{"compound": "MgHg3TeSe3", "space_group": "Cm", "method": "GGA-PBEsol", "unit cell volume [Å³]": 472.7, "number of formula units Z": 2}
{"compound": "niobium nitride", "space_group": "#225", "method": "rev-vdW-DF2", "conventional cell volume (8 atoms) [Å³]": 86.63}
{"compound": "c-zirconia", "method": "mBEEF", "unit cell volume (12 atoms) [Å³]": 131.8}
{"compound": "W2IrPt", "space_group": "#123", "method": "r2SCAN+SOC", "unit-cell volume [Å³]": 60.27, "number of formula units Z": 1}
{"compound": "alpha-ThSi2-type lanthanum disilicide", "method": "PET-OMat-S (machine-learned potential)", "cell volume [Å³]": 260.4, "number of formula units Z": 4, "volume per atom [Å³]": 21.70}
{"compound": "SrGaAl", "space_group": "#187", "method": "PET-MAD-S 1.6 (machine-learned potential)", "unit cell volume [Å³]": 78.93, "number of atoms in the cell": 3}
{"compound": "V2Ru3Cu", "space_group": "P4/mmm", "method": "HSE", "conventional cell volume [Å³]": 77.93, "number of formula units Z": 1, "volume per atom [Å³]": 12.99}
{"compound": "Zr3S2Se2Te2", "space_group": "C2", "method": "r2SCAN+D3(BJ)", "volume of the conventional unit cell [Å³]": 489.3, "number of formula units Z": 2}
{"compound": "Al4As3Sb", "space_group": "#38", "method": "PBE+D3", "conventional cell volume [Å³]": 395.2, "number of formula units Z": 2}
{"compound": "Ac3La", "space_group": "#221", "method": "r²SCAN", "unit cell volume [Å³]": 174.8, "number of formula units Z": 1}
{"compound": "SrCo3Ru3As4", "space_group": "#187", "method": "GGA-PBE", "conventional cell volume [Å³]": 163.1, "number of atoms in the cell": 11}
{"compound": "C13H18N4O3", "space_group": "#15", "method": "r2SCAN+rVV10", "volume of the unit cell [Å³]": 1316, "number of atoms in the cell": 152, "volume per atom [Å³]": 8.660}
{"compound": "Ta3RuAl2C", "space_group": "#227", "method": "r²SCAN", "unit cell volume [Å³]": 1592, "number of atoms in the cell": 112}
{"compound": "LuV2O6", "space_group": "#2", "method": "HSE", "volume of the unit cell [Å³]": 422.6, "number of formula units Z": 4}
{"compound": "K3In2Bi2", "space_group": "#71", "method": "r2SCAN+rVV10", "conventional cell volume [Å³]": 544.9, "number of atoms in the cell": 14}
{"compound": "Sc2InN3", "space_group": "C2/m", "method": "GGA-PBE", "unit cell volume [Å³]": 289.9, "number of formula units Z": 4}
{"compound": "Sr2Br3I", "space_group": "#187", "method": "r²SCAN", "unit-cell volume [Å³]": 295.1, "number of formula units Z": 1}
{"compound": "YRhC2", "space_group": "#38", "method": "r²SCAN", "cell volume [Å³]": 106.7, "number of formula units Z": 2, "volume per atom [Å³]": 13.34}
{"compound": "SrSc2TiS6", "space_group": "Cmcm", "method": "r²SCAN", "unit cell volume (Z = 4) [Å³]": 969.6}
{"compound": "ZrMnSi", "space_group": "#62", "method": "r²SCAN", "cell volume (Z = 4) [Å³]": 194.8, "volume per atom [Å³]": 16.23}
{"compound": "C40 VSi2", "space_group": "P6222", "method": "GGA-PBEsol", "unit-cell volume [Å³]": 112.0, "number of atoms in the cell": 9}
{"compound": "Ga2Al3P4As", "space_group": "#160", "method": "LDA", "unit cell volume (hexagonal axes) [Å³]": 617.2, "number of formula units Z": 3}
{"compound": "B20 MnSi", "space_group": "P213", "method": "SevenNet-0 (machine-learned potential)", "cell volume [Å³]": 92.69, "number of formula units Z": 4}
{"compound": "Ba5NiSn2", "space_group": "Fmmm", "method": "r²SCAN", "unit-cell volume [Å³]": 2593, "number of atoms in the cell": 64, "volume per atom [Å³]": 40.52}
{"compound": "YFe10Ge2", "space_group": "#71", "method": "r²SCAN", "unit-cell volume (26 atoms) [Å³]": 349.2}
{"compound": "Ta3W2Mo3", "space_group": "#71", "method": "MACE-MPA-0 (machine-learned potential)", "cell volume V [Å³]": 266.1, "number of atoms in the cell": 16}
{"compound": "Al2SeSCl2", "space_group": "#2", "method": "HSE06+D3", "cell volume [Å³]": 318.1, "number of atoms in the cell": 12}
{"compound": "CdHg4Te5", "space_group": "#119", "method": "GGA-PBEsol", "unit cell volume [Å³]": 689.1, "number of formula units Z": 2}
{"compound": "In5SbS9", "space_group": "#157", "method": "r2SCAN+D3(BJ)", "unit cell volume [Å³]": 344.9, "number of atoms in the cell": 15, "volume per atom [Å³]": 22.99}
{"compound": "antifluorite Mg2Ge", "space_group": "Fm-3m", "method": "HSE", "unit cell volume (12 atoms) [Å³]": 259.6}
{"compound": "alpha-MoO3", "space_group": "Pnma", "method": "r²SCAN", "cell volume V (Z = 4) [Å³]": 208.0}
{"compound": "Cs2MgPbSe2S2", "space_group": "#5", "method": "r2SCAN+SOC", "unit cell volume (16 atoms) [Å³]": 519.9, "volume per atom [Å³]": 32.49}